DFT results

formula	space group	theory	result
Heusler ScPd₂In	-	DFT-LDA	unit cell volume (16 atoms) 263.9 Å³; volume per atom 16.50 Å³
MgCd2MoO6	R3	r²SCAN	unit cell volume (hexagonal axes) 366.9 Å³; number of formula units Z 3
ordered In₀.₅Al₀.₅N	P3m1	PET-OMAD-S (machine-learned potential)	unit cell volume 155.1 Å³; number of atoms in the cell 12; volume per atom 12.92 Å³
LuCuSb₂	P4/nmm	SevenNet-0 (machine-learned potential)	unit cell volume (Z = 2) 177.8 Å³
SnGe4S4Se	R3m	PBE+rVV10L	unit cell volume (hexagonal axes) 646.7 Å³; number of atoms in the cell 30
Co₂NiAl	P4/mmm	MACE-MPA-0 (machine-learned potential)	unit cell volume 45.35 Å³; number of formula units Z 1; volume per atom 11.34 Å³
Pt₄NiCu₄	I4/mmm	r²SCAN	unit cell volume (18 atoms) 238.3 Å³
WRu3NiSi5	P4mm	r²SCAN	unit cell volume (10 atoms) 124.1 Å³